Computed values

At the r2SCAN+rVV10 level, Bi2SbS4Br (space group C2/m, no. 12) shows a calculated density of 6.32 g/cm³, an E_compound − E_competing phases of 29 meV/atom and a cohesive energy of 3.17 eV/atom.

At the r2SCAN+rVV10 level, ordered GaSb0.25As0.75 (space group P-43m, no. 215) shows a calculated density of 5.42 g/cm³, an E_compound − E_competing phases of 29 meV/atom and a cohesive energy of 3.37 eV/atom.

According to r2SCAN meta-GGA, V2ReTc (space group Fm-3m) has a calculated density of 11.70 g/cm³, an E_compound − E_competing phases of 3 meV/atom, a cohesive energy of 6.23 eV/atom and a DOS at the Fermi level of 0.40 per eV per atom.

At the r2SCAN+rVV10 level, RhLaBa2 (space group P4/nmm, no. 129) shows a calculated density of 5.06 g/cm³, an E_compound − E_competing phases of 57 meV/atom, a cohesive energy of 3.96 eV/atom and a DOS at the Fermi level of 0.62 per eV per atom.

At the r2SCAN+rVV10 level, barium metavanadate (space group Pbam, no. 55) shows a calculated density of 4.82 g/cm³, an E_compound − E_competing phases of 54 meV/atom and a cohesive energy of 6.04 eV/atom.

At the DFT (PBEsol) level, fluorite americium dioxide (+2.25% biaxial strain in the (001) plane) shows a calculated density of 11.72 g/cm³, a mean nearest-neighbour distance of 2.331 Å, a minimum distance from O to its nearest neighbors of 2.331 Å, a longest O–neighbour distance in the first coordination sphere of 2.331 Å and a lattice strain perpendicular to the (001) planes of -1.449 %. When unstrained AmO2 (cubic, Fm-3m) is measured, the density is 11.68 g/cm³ (298 K).

At the r2SCAN meta-GGA level, Al3Pt4Ca2Ge (space group P-4m2, no. 115) (remark: elastically unstable) shows a calculated density of 9.03 g/cm³.

According to r2SCAN+rVV10, a-Se-Sb-In-Ge (21 at.% Sb, 20 at.% In and 6 at.% Ge, balance Se) (remark: a learned potential made the glass) has a mass density (ρ) of 5.436 g/cm³, a Young's modulus of 27.208 GPa, a ⟨CN⟩ of 3.273, an average bond distance of 2.692 Å and a formation energy E_f of -0.334 eV/atom.

According to r2SCAN+rVV10, Ga4GeN5 (space group I-4, no. 82) has a calculated density of 6.06 g/cm³, an E_compound − E_competing phases of 178 meV/atom, a cohesive energy of 4.45 eV/atom and a DOS at the Fermi level of 0.16 per eV per atom.

According to r2SCAN meta-GGA, amorphous Mo50Nb32Ni18 (remark: a learned potential made the glass; some cells are partly ordered) has a mass density (ρ) of 9.28 g/cm³.

At the r2SCAN meta-GGA level, BiTa2Zr4Sb (space group P4/mmm, no. 123) (1 + 1 superlattice) shows a calculated density of 10.22 g/cm³, a mean nearest-neighbour distance of 3.037 Å, a length of lattice vector a of 3.665 Å, a lattice parameter c of 12.79 Å, a Sb–neighbour distance averaged over the 10 closest atoms of 3.060 Å and a Bi–neighbour distance averaged over the 10 closest atoms of 3.117 Å.

According to r2SCAN meta-GGA, Ca2Cu4InGa3 (space group P-4m2) has a calculated density of 5.98 g/cm³.

According to r2SCAN meta-GGA, ordered Ta0.5Nb0.5Tc (space group Fm-3m, no. 225) has a calculated density of 12.20 g/cm³, an E_compound − E_competing phases of 1 meV/atom, a cohesive energy of 7.23 eV/atom and a DOS at the Fermi level of 0.28 per eV per atom.

According to r2SCAN meta-GGA, Li3Ba2TaN4 (space group C2/c) has a calculated density of 5.73 g/cm³.

According to r2SCAN meta-GGA, AlLiKRbF6 (space group Pnma, no. 62) has a calculated density of 3.58 g/cm³, an E_compound − E_competing phases of 13 meV/atom and a cohesive energy of 4.67 eV/atom.

According to r2SCAN meta-GGA, RhMg2Ce (space group Cmcm, no. 63) (no spin) has a calculated density of 5.54 g/cm³, a cohesive energy of 3.63 eV/atom and a DOS at the Fermi level of 0.904 per eV per atom.

According to r2SCAN meta-GGA, ordered Mg0.75Zn0.25S (space group P-43m, no. 215) has a calculated density of 2.528 g/cm³, a mean nearest-neighbour distance of 2.392 Å, a length of lattice vector a of 5.595 Å and an average S-site bond length (4 nearest neighbors) of 2.423 Å.

According to r2SCAN meta-GGA, Z-phase TaCrN (space group P4/nmm) has a calculated density of 12.37 g/cm³, a mean nearest-neighbour distance of 2.109 Å, a length of lattice vector a of 2.996 Å, a lattice parameter c of 7.387 Å and a d_avg (Cr site to first-shell neighbours) of 2.089 Å.

At the r2SCAN meta-GGA level, Mn3CoGe4 (space group R3) shows a calculated density of 7.90 g/cm³, an E_compound − E_competing phases of 131 meV/atom, a cohesive energy of 3.78 eV/atom and a DOS at the Fermi level of 0.43 per eV per atom.

At the r2SCAN+rVV10 level, monoclinic tantalum ditelluride (space group C2/m, no. 12) shows a calculated density of 9.04 g/cm³, an E_compound − E_competing phases of -41 meV/atom, a cohesive energy of 4.88 eV/atom and a DOS at the Fermi level of 0.34 per eV per atom. When it is measured, the density is 9.4 g/cm³.

According to r2SCAN meta-GGA, RuTaN2 (space group Pmm2, no. 25) has a calculated density of 11.62 g/cm³, a mean nearest-neighbour distance of 2.124 Å, a length of lattice vector a of 2.830 Å, a cell parameter along the b axis of 2.897 Å, a lattice parameter c of 5.405 Å and an average Ru-site bond length (6 nearest neighbors) of 2.307 Å.

According to r2SCAN+rVV10, amorphous Ge16Te63Se21 (remark: a learned potential made the glass) has a mass density (ρ) of 5.208 g/cm³, a Young's modulus of 17.097 GPa, a ⟨CN⟩ of 2.400, an average bond distance of 2.632 Å and a formation energy E_f of 0.016 eV/atom.

At the r2SCAN+rVV10 level, CoTaTe2 (space group P21/c) shows a calculated density of 9.01 g/cm³, an E_compound − E_competing phases of 83 meV/atom, a cohesive energy of 4.89 eV/atom and a DOS at the Fermi level of 0.22 per eV per atom.

According to r2SCAN meta-GGA, Sc4BiSe2 (space group Cmcm) has a calculated density of 5.71 g/cm³, an E_compound − E_competing phases of 51 meV/atom, a cohesive energy of 4.63 eV/atom and a DOS at the Fermi level of 0.55 per eV per atom.

According to r2SCAN+rVV10, Sb2TeS2 (space group C2/m) has a calculated density of 4.99 g/cm³, an E_compound − E_competing phases of 33 meV/atom and a cohesive energy of 3.07 eV/atom.

According to r2SCAN meta-GGA, Ba10Rb2Si4O19 (space group P4/m, no. 83) has a calculated density of 5.37 g/cm³ and a cohesive energy of 5.69 eV/atom.

According to r2SCAN+rVV10, amorphous Si65Na22Ba13 oxide (remark: a learned potential made the glass) has a mass density (ρ) of 2.851 g/cm³, a Young's modulus of 50.341 GPa, a mean cationic coordination number ⟨CN⟩ of 4.611, an average bond distance of 2.044 Å and a formation energy E_f of -2.928 eV/atom.

According to r2SCAN meta-GGA, olivine-type Mn2SiS4 (space group Pnma, no. 62) has a calculated density of 3.21 g/cm³, an E_compound − E_competing phases of -6 meV/atom and a cohesive energy of 4.24 eV/atom. Measurements on Mn2SiS4 (phase not stated) find a density of 3.11 g/cm³ (orthorhombic).

At the r2SCAN+rVV10 level, amorphous La40Ti32Ta28 oxide (remark: a learned potential made the glass) shows a mass density (ρ) of 6.157 g/cm³, a Young's modulus of 90.2 GPa, a mean cationic coordination number ⟨CN⟩ of 6.35, an average bond distance of 2.212 Å and a formation energy E_f of -3.46 eV/atom.

At the rVV10 level, Hf2MoS6 (space group R-3, no. 148) shows a calculated density of 5.556 g/cm³, a mean nearest-neighbour distance of 2.510 Å, a length of lattice vector a of 6.191 Å, a lattice parameter c of 17.43 Å and an average Hf-site bond length (6 nearest neighbors) of 2.558 Å.

According to r2SCAN meta-GGA, Ir2CuZn4 (space group Cmmm) has a calculated density of 11.62 g/cm³, a mean nearest-neighbour distance of 2.525 Å, a length of lattice vector a of 5.978 Å, a cell parameter along the b axis of 8.250 Å, a lattice parameter c of 4.113 Å and an average Cu-site bond length (12 nearest neighbors) of 2.669 Å.

According to r2SCAN+rVV10, amorphous Ta48Ti26W26 oxide (remark: a learned potential made the glass) has a mass density (ρ) of 6.23 g/cm³.